At the r²SCAN level, ScIrPdGa (space group I-4m2) shows a scandium 3d density of states at the Fermi energy per eV per scandium atom of 0.33, an iridium 5d density of states at the Fermi energy per eV per iridium atom of 0.18, a palladium 4d density of states at the Fermi energy per eV per palladium atom of 0.11, a gallium 4s density of states at the Fermi energy per eV per gallium atom of 0.025 and a gallium 4p density of states at the Fermi energy per eV per gallium atom of 0.25. At the r²SCAN level, NbRu3P2 (space group Pmc2_1) shows a niobium 4d density of states at the Fermi energy per eV per niobium atom of 1.18, a ruthenium 4d density of states at the Fermi energy per eV per ruthenium atom of 0.66 and a phosphorus 3p density of states at the Fermi energy per eV per phosphorus atom of 0.12. At the r²SCAN level, Am6VO12 (space group R-3) shows an americium 6d density of states at the Fermi energy per eV per americium atom of 0.041, an americium 5f density of states at the Fermi energy per eV per americium atom of 1.11, a vanadium 3d density of states at the Fermi energy per eV per vanadium atom of 0.73 and an oxygen 2p density of states at the Fermi energy per eV per oxygen atom of 0.12. According to r²SCAN, Ti4ZnSnC2 (space group P-6m2) has a titanium 3d density of states at the Fermi energy per eV per titanium atom of 0.53, a zinc 3d density of states at the Fermi energy per eV per zinc atom of 0.010, a tin 5s density of states at the Fermi energy per eV per tin atom of 0.011, a tin 5p density of states at the Fermi energy per eV per tin atom of 0.080 and a carbon 2p density of states at the Fermi energy per eV per carbon atom of 0.035. At the r²SCAN level, Ag12Zn3In (space group P4/mmm) shows a silver 4d density of states at the Fermi energy per eV per silver atom of 0.041, a zinc 3d density of states at the Fermi energy per eV per zinc atom of 0.004, an indium 5s density of states at the Fermi energy per eV per indium atom of 0.094 and an indium 5p density of states at the Fermi energy per eV per indium atom of 0.55. At the r²SCAN level, CaLa2Pt9 (space group R-3m) shows a calcium 3d density of states at the Fermi energy per eV per calcium atom of 0.19, a lanthanum 5d density of states at the Fermi energy per eV per lanthanum atom of 0.33, a lanthanum 4f density of states at the Fermi energy per eV per lanthanum atom of 0.052 and a platinum 5d density of states at the Fermi energy per eV per platinum atom of 0.71. At the r²SCAN level, CaAu4Al2 (space group I4/mmm) shows a calcium 3d density of states at the Fermi energy per eV per calcium atom of 0.29, a gold 5d density of states at the Fermi energy per eV per gold atom of 0.068 and an aluminum 3p density of states at the Fermi energy per eV per aluminum atom of 0.32. At the r²SCAN level, WMoMn4 (space group F-43m) shows a tungsten 5d density of states at the Fermi energy per eV per tungsten atom of 0.59, a molybdenum 4d density of states at the Fermi energy per eV per molybdenum atom of 0.61 and a manganese 3d density of states at the Fermi energy per eV per manganese atom of 0.57. At the r²SCAN level, LiPtF6 (space group R-3) shows a platinum 5d density of states at the Fermi energy per eV per platinum atom of 1.92 and a fluorine 2p density of states at the Fermi energy per eV per fluorine atom of 0.39. According to r²SCAN, FeZnAl2 (space group P4/mmm) has an iron 3d density of states at the Fermi energy per eV per iron atom of 0.45, a zinc 3d density of states at the Fermi energy per eV per zinc atom of 0.010 and an aluminum 3p density of states at the Fermi energy per eV per aluminum atom of 0.14. At the r²SCAN level, AgAu3Zn4 (space group R-3m) shows a silver 4d density of states at the Fermi energy per eV per silver atom of 0.032, a gold 5d density of states at the Fermi energy per eV per gold atom of 0.055 and a zinc 3d density of states at the Fermi energy per eV per zinc atom of 0.005. At the r²SCAN level, LaMg8Pd4 (space group I4/mmm) shows a lanthanum 5d density of states at the Fermi energy per eV per lanthanum atom of 1.94, a lanthanum 4f density of states at the Fermi energy per eV per lanthanum atom of 0.073 and a palladium 4d density of states at the Fermi energy per eV per palladium atom of 0.16. At the r²SCAN level, Ti6C2ON3 (space group C2/m) shows a titanium 3d density of states at the Fermi energy per eV per titanium atom of 0.46, a carbon 2p density of states at the Fermi energy per eV per carbon atom of 0.051, an oxygen 2p density of states at the Fermi energy per eV per oxygen atom of 0.071 and a nitrogen 2p density of states at the Fermi energy per eV per nitrogen atom of 0.064. At the r²SCAN level, TiRh2Pd (space group P4/mmm) shows a titanium 3d density of states at the Fermi energy per eV per titanium atom of 0.43, a rhodium 4d density of states at the Fermi energy per eV per rhodium atom of 0.85 and a palladium 4d density of states at the Fermi energy per eV per palladium atom of 0.45. At the r²SCAN level, Zr5SnSb2 (space group I4/mcm) shows a zirconium 4d density of states at the Fermi energy per eV per zirconium atom of 1.10, a tin 5s density of states at the Fermi energy per eV per tin atom of 0.008, a tin 5p density of states at the Fermi energy per eV per tin atom of 0.12, an antimony 5s density of states at the Fermi energy per eV per antimony atom of 0.013 and an antimony 5p density of states at the Fermi energy per eV per antimony atom of 0.078. At the r²SCAN level, Mg24Zr5 (space group I-43m) shows a zirconium 4d density of states at the Fermi energy per eV per zirconium atom of 1.53. At the r²SCAN level, BaCa2Pt2 (space group I4/mmm) shows a barium 5d density of states at the Fermi energy per eV per barium atom of 0.44, a calcium 3d density of states at the Fermi energy per eV per calcium atom of 0.51 and a platinum 5d density of states at the Fermi energy per eV per platinum atom of 0.14. According to r²SCAN, Zr10GeBi6 (space group P-31m) has a zirconium 4d density of states at the Fermi energy per eV per zirconium atom of 0.85, a germanium 4s density of states at the Fermi energy per eV per germanium atom of 0.012, a germanium 4p density of states at the Fermi energy per eV per germanium atom of 0.044, a bismuth 6s density of states at the Fermi energy per eV per bismuth atom of 0.010 and a bismuth 6p density of states at the Fermi energy per eV per bismuth atom of 0.090. At the r2SCAN+rVV10 level, Y8GeP3Te4 (space group R-3m) shows an yttrium 4d density of states at the Fermi energy per eV per yttrium atom of 0.57, a germanium 4s density of states at the Fermi energy per eV per germanium atom of 0.003, a germanium 4p density of states at the Fermi energy per eV per germanium atom of 0.10, a phosphorus 3p density of states at the Fermi energy per eV per phosphorus atom of 0.057, a tellurium 5s density of states at the Fermi energy per eV per tellurium atom of 0.003 and a tellurium 5p density of states at the Fermi energy per eV per tellurium atom of 0.079. According to r²SCAN, La8In2Sn (space group Immm) has a lanthanum 5d density of states at the Fermi energy per eV per lanthanum atom of 1.00, a lanthanum 4f density of states at the Fermi energy per eV per lanthanum atom of 0.10, an indium 5s density of states at the Fermi energy per eV per indium atom of 0.020, an indium 5p density of states at the Fermi energy per eV per indium atom of 0.38, a tin 5s density of states at the Fermi energy per eV per tin atom of 0.016 and a tin 5p density of states at the Fermi energy per eV per tin atom of 0.23. According to r²SCAN, Sc3MgN (space group Pm) has a scandium 3d density of states at the Fermi energy per eV per scandium atom of 0.88 and a nitrogen 2p density of states at the Fermi energy per eV per nitrogen atom of 0.044. At the r²SCAN level, Y2Ir4ZnGe3 (space group P-4m2) shows an yttrium 4d density of states at the Fermi energy per eV per yttrium atom of 0.80, an iridium 5d density of states at the Fermi energy per eV per iridium atom of 0.47, a zinc 3d density of states at the Fermi energy per eV per zinc atom of 0.020, a germanium 4s density of states at the Fermi energy per eV per germanium atom of 0.047 and a germanium 4p density of states at the Fermi energy per eV per germanium atom of 0.46. At the r2SCAN+rVV10 level, Cs4NaCe3Se8 (space group R-3m) shows a cerium 5d density of states at the Fermi energy per eV per cerium atom of 0.005, a cerium 4f density of states at the Fermi energy per eV per cerium atom of 4.92 and a selenium 4p density of states at the Fermi energy per eV per selenium atom of 0.005. According to r²SCAN, Ca5Mg4Ga (space group P4/mmm) has a calcium 3d density of states at the Fermi energy per eV per calcium atom of 0.73, a gallium 4s density of states at the Fermi energy per eV per gallium atom of 0.028 and a gallium 4p density of states at the Fermi energy per eV per gallium atom of 0.64. According to r2SCAN+U, Ba4Y2Cu5FeO14 (space group Cmmm) has a barium 5d density of states at the Fermi energy per eV per barium atom of 0.013, an yttrium 4d density of states at the Fermi energy per eV per yttrium atom of 0.007, a copper 3d density of states at the Fermi energy per eV per copper atom of 0.14, an iron 3d density of states at the Fermi energy per eV per iron atom of 0.089 and an oxygen 2p density of states at the Fermi energy per eV per oxygen atom of 0.24. At the r2SCAN+rVV10 level, Ag2AlGeTe4 (space group Pmn21) shows a silver 4d density of states at the Fermi energy per eV per silver atom of 0.034, an aluminum 3p density of states at the Fermi energy per eV per aluminum atom of 0.096, a germanium 4s density of states at the Fermi energy per eV per germanium atom of 0.30, a germanium 4p density of states at the Fermi energy per eV per germanium atom of 0.064, a tellurium 5s density of states at the Fermi energy per eV per tellurium atom of 0.013 and a tellurium 5p density of states at the Fermi energy per eV per tellurium atom of 0.25. According to r²SCAN, PdAu5Zn4 (space group P4/mmm) has a palladium 4d density of states at the Fermi energy per eV per palladium atom of 0.39, a gold 5d density of states at the Fermi energy per eV per gold atom of 0.064 and a zinc 3d density of states at the Fermi energy per eV per zinc atom of 0.005. According to r²SCAN, SrIr2Zn2B (space group P4/mmm) has a strontium 4d density of states at the Fermi energy per eV per strontium atom of 0.73, an iridium 5d density of states at the Fermi energy per eV per iridium atom of 0.23, a zinc 3d density of states at the Fermi energy per eV per zinc atom of 0.009 and a boron 2p density of states at the Fermi energy per eV per boron atom of 0.19. According to r²SCAN, ScPt2In7 (space group I4/mmm) has a scandium 3d density of states at the Fermi energy per eV per scandium atom of 0.91, a platinum 5d density of states at the Fermi energy per eV per platinum atom of 0.17, an indium 5s density of states at the Fermi energy per eV per indium atom of 0.052 and an indium 5p density of states at the Fermi energy per eV per indium atom of 0.28. At the r²SCAN level, Cr2B3 (space group Cmcm) shows a chromium 3d density of states at the Fermi energy per eV per chromium atom of 0.95 and a boron 2p density of states at the Fermi energy per eV per boron atom of 0.083. According to r²SCAN, La3MgAg (space group Cmcm) has a lanthanum 5d density of states at the Fermi energy per eV per lanthanum atom of 1.21, a lanthanum 4f density of states at the Fermi energy per eV per lanthanum atom of 0.10 and a silver 4d density of states at the Fermi energy per eV per silver atom of 0.094. According to r²SCAN, Sc2RuAg (space group Fm-3m) has a scandium 3d density of states at the Fermi energy per eV per scandium atom of 0.56, a ruthenium 4d density of states at the Fermi energy per eV per ruthenium atom of 0.35 and a silver 4d density of states at the Fermi energy per eV per silver atom of 0.082.